When O vacancy in C8H13CdCl2N5O4 (space group P-1) (site 2i at 0.45 0.95 0.71, in equilibrium with the phases into which the crystal would decompose) is calculated with r2SCAN+rVV10 with HSE06 band edges (remark: Its formation energy is below zero at every Fermi level, so either the crystal takes up this defect in bulk, or a competing phase that would limit it isn't listed), the formation energy with Fermi level at valence band top (charge 0) is -0.32 eV.
When Se(As) in SiAs4Se8 (space group F-43m) (in the growth that favours it most) is calculated with r2SCAN+rVV10 with HSE06 band edges, the formation energy with Fermi level at valence band top (charge +1) is 0.47 eV, the formation energy with Fermi level at valence band top (charge 0) is 1.07 eV and the formation energy with Fermi level at valence band top (charge -1) is 1.86 eV.
When Sm on Bi's site in kyawthuite (BiSbO4) (space group C2/c) (in the growth that favours it most) is calculated with r2SCAN with HSE06 band edges (remark: further charges may be stable), the formation energy with Fermi level at valence band top (charge 0) is 0.51 eV and the formation energy with Fermi level at valence band top (charge -2) is 8.91 eV.
When C(P) in Sr2ZnP2 (space group Cmc2_1) (site 4a at 0 0.17 0.72, in the growth that favours it most) is calculated with r2SCAN+rVV10 with HSE06 band edges, the formation energy with Fermi level at valence band top (charge 0) is 2.69 eV and the formation energy with Fermi level at valence band top (charge -1) is 3.11 eV.
When Mg(Y) in YBiSe3 (space group P2_1/m) (in the growth that favours it most) is calculated with r2SCAN+rVV10 with HSE06 band edges, the formation energy with Fermi level at valence band top (charge +1) is 1.72 eV, the formation energy with Fermi level at valence band top (charge 0) is 1.21 eV and the formation energy with Fermi level at valence band top (charge -1) is 1.22 eV.
We ran r2SCAN with HSE06 band edges on N on O's site in In6MoO12 (space group R-3) (site 18f at 0.02 0.18 0.88, in the growth that favours it most) (remark: further charges may be stable) and found that its formation energy with Fermi level at valence band top (charge +3) is -3.09 eV, its formation energy with Fermi level at valence band top (charge +2) is -1.04 eV, its formation energy with Fermi level at valence band top (charge +1) is 1.25 eV, its formation energy with Fermi level at valence band top (charge 0) is 3.58 eV and its formation energy with Fermi level at valence band top (charge -1) is 4.97 eV.
When Va(Cu) in Cu3VTe3S (space group R3m) (in the growth that favours it most) is calculated with r2SCAN with HSE06 band edges, the formation energy with Fermi level at valence band top (charge 0) is 1.06 eV and the formation energy with Fermi level at valence band top (charge -1) is 1.12 eV.
When Cu(i) in AgNO3 (space group R3c) (in equilibrium with the phases into which the crystal would decompose) is calculated with r2SCAN with HSE06 band edges (remark: further charges may be stable), the formation energy with Fermi level at valence band top (charge +1) is 1.05 eV.
We ran r2SCAN with HSE06 band edges on N on C's site in ScAl3C3 (space group P63/mmc) (site 2d at 1/3 2/3 0.75, in the growth that favours it most) (remark: further charges may be stable) and found that its formation energy with Fermi level at valence band top (charge +1) is -0.31 eV and its formation energy with Fermi level at valence band top (charge 0) is 0.43 eV.
We ran r2SCAN with HSE06 band edges on B on In's site in MgZrIrIn (space group F-43m) (in the growth that favours it most) and found that its formation energy with Fermi level at valence band top (charge 0) is 2.60 eV, its formation energy with Fermi level at valence band top (charge -1) is 3.52 eV and its formation energy with Fermi level at valence band top (charge -2) is 4.79 eV.
When Vac(Se) in AgCd2InSe4 (space group I-42m) (in the growth that favours it most) is calculated with r2SCAN+rVV10 with HSE06 band edges (remark: further charges may be stable), the formation energy with Fermi level at valence band top (charge +2) is 1.11 eV and the formation energy with Fermi level at valence band top (charge 0) is 2.06 eV.
When Mg on Al's site in K2LiAlH6 (space group R-3m) (site 3a at 0 0 0, in equilibrium with the phases into which the crystal would decompose) is calculated with r2SCAN with HSE06 band edges, the formation energy with Fermi level at valence band top (charge +1) is 0.39 eV and the formation energy with Fermi level at valence band top (charge -1) is 3.02 eV.
When interstitial H in AgMg2InS4 (space group I-42m) (in the growth that favours it most) is calculated with r2SCAN with HSE06 band edges, the formation energy with Fermi level at valence band top (charge +1) is -0.12 eV and the formation energy with Fermi level at valence band top (charge -1) is 4.05 eV.
We ran r2SCAN with HSE06 band edges on H(i) in Sr3Ga3SbSi2O14 (space group P321) (in the growth that favours it most) and found that its formation energy with Fermi level at valence band top (charge +1) is -2.31 eV and its formation energy with Fermi level at valence band top (charge -1) is 6.63 eV.
When Vac(O) in Pb2Ti3O8 (space group C2/m) (site 8j at 0.09 0.23 0.89, in the growth that favours it most) is calculated with r2SCAN+rVV10 with HSE06 band edges (remark: further charges may be stable), the formation energy with Fermi level at valence band top (charge +2) is -2.33 eV and the formation energy with Fermi level at valence band top (charge 0) is 2.30 eV.
We ran r2SCAN+rVV10 with HSE06 band edges on La(Bi) in LaBi3Te6 (space group P2_1/m) (site 2e at 0.96 0.25 0.7, in the growth that favours it most) and found that its formation energy with Fermi level at valence band top (charge 0) is 0.18 eV.
When I(i) in ThNI (space group P4/nmm) (in the growth that favours it most) is calculated with r2SCAN+rVV10 with HSE06 band edges, the formation energy with Fermi level at valence band top (charge +1) is 2.18 eV, the formation energy with Fermi level at valence band top (charge 0) is 3.94 eV and the formation energy with Fermi level at valence band top (charge -1) is 6.06 eV.
When Vac(Ga) in NaLaGa4S8 (space group Fddd) (site 32h at 0.09 0.3 0.25, in the growth that favours it most) is calculated with r2SCAN with HSE06 band edges (remark: further charges may be stable), the formation energy with Fermi level at valence band top (charge +3) is -0.52 eV, the formation energy with Fermi level at valence band top (charge +2) is 0.20 eV, the formation energy with Fermi level at valence band top (charge +1) is 0.59 eV, the formation energy with Fermi level at valence band top (charge 0) is 2.28 eV, the formation energy with Fermi level at valence band top (charge -1) is 3.82 eV and the formation energy with Fermi level at valence band top (charge -2) is 5.86 eV.
We ran r2SCAN with HSE06 band edges on O(i) in calcite-type MgCO3 (in the growth that favours it most) (remark: further charges may be stable) and found that its formation energy with Fermi level at valence band top (charge +1) is 3.15 eV, its formation energy with Fermi level at valence band top (charge 0) is 4.18 eV, its formation energy with Fermi level at valence band top (charge -1) is 7.88 eV and its formation energy with Fermi level at valence band top (charge -2) is 11.49 eV.
When Na(i) in Na2Li(NH2)3 (space group P4_2/m) (in equilibrium with the phases into which the crystal would decompose) is calculated with r2SCAN with HSE06 band edges, the formation energy with Fermi level at valence band top (charge +1) is -2.34 eV and the formation energy with Fermi level at valence band top (charge 0) is 1.63 eV.
We ran r2SCAN with HSE06 band edges on V vacancy in ε-Ag2V4O11 (space group C2/m) (site 4i at 0.15 0 0.15, in equilibrium with the phases into which the crystal would decompose) (remark: further charges may be stable) and found that its formation energy with Fermi level at valence band top (charge +1) is 4.50 eV, its formation energy with Fermi level at valence band top (charge 0) is 4.85 eV, its formation energy with Fermi level at valence band top (charge -1) is 4.99 eV and its formation energy with Fermi level at valence band top (charge -2) is 7.10 eV.
When Ge(Cu) in wurtzite-stannite Cu2CdGeS4 (space group Pmn2_1) (in the growth that favours it most) is calculated with r2SCAN with HSE06 band edges (remark: further charges may be stable), the formation energy with Fermi level at valence band top (charge +3) is 0.76 eV, the formation energy with Fermi level at valence band top (charge +2) is 0.71 eV, the formation energy with Fermi level at valence band top (charge +1) is 0.78 eV and the formation energy with Fermi level at valence band top (charge 0) is 2.43 eV.
When Cl(O) in tetragonal SrMoO4 (in the growth that favours it most) is calculated with r2SCAN with HSE06 band edges, the formation energy with Fermi level at valence band top (charge +1) is -1.47 eV and the formation energy with Fermi level at valence band top (charge 0) is 1.96 eV.
When Ag on Sn's site in rutile SnO2 (space group P42/mnm) (in the growth that favours it most) is calculated with r2SCAN with HSE06 band edges, the formation energy with Fermi level at valence band top (charge -1) is 5.53 eV and the formation energy with Fermi level at valence band top (charge -2) is 8.72 eV.